Simulation summary

r2SCAN gives X1-Ho₂SiO₅ a wavenumber shift per unit pressure of the highest-lying mode of 7.4 cm-1/GPa, a mode Grüneisen parameter of the highest-frequency phonon of 1.07, a lowest Grüneisen parameter among modes from 50 cm-1 upward of -3.0 and an elastic bulk modulus of 152 GPa. r2SCAN predicts that Ba₄InIrO₈ (space group No. 65) has a root-mean-square displacement of Ba along one axis at 0 K of 0.036 Å, a root-mean-square displacement of In along one axis at 0 K of 0.031 Å, a root-mean-square displacement of Ir along one axis at 0 K of 0.026 Å and a root-mean-square displacement of O along one axis at 0 K of 0.063 Å. r2SCAN predicts that Tb₆Co₂Ga (space group No. 71) has a compression modulus of 55 GPa. r2SCAN gives amorphous Ta₀.₆Hf₀.₄O₂.₃ on top of 4H-SiC (remark: a learned potential made the glass) a density of the dielectric of 7.550 g/cm^3 and an optical dielectric constant of the insulator of 4.013. a dielectric-dependent hybrid+SOC predicts that a β-Al₀.₅Ga₁.₅O₃/β-AlIn₀.₂₅Ga₀.₇₅O₃ heterostructure on β-Ga₂O₃(−201) (remark: this method failed a lab check: barrier for holes) has a ΔEv (first layer relative to the second layer) of 0.024 eV. r2SCAN+U gives KCuFe(PO4)2 (space group P21/c) a ΔE_hull of 0.0 meV atom⁻¹ and a crystal density of 3.57 g/cm^3. r2SCAN gives BaSrHfSnO6 (space group F-43m) a B/G of 1.64, a longitudinal sound velocity vL of 6.46 km s⁻¹, a transverse speed of sound of 3.75 km s⁻¹, an average sound speed v_avg of 4.16 km s⁻¹, a Debye temperature θD of 514 K and a minimal lattice thermal conductivity (k_min) of 1.3 W/(m K). r2SCAN gives BeZnGe₂As₄ (space group No. 82) (remark: signs depend on the cell's orientation) a d14 (SHG) of 103 pm/V and a d31 (SHG) of -13.5 pm/V.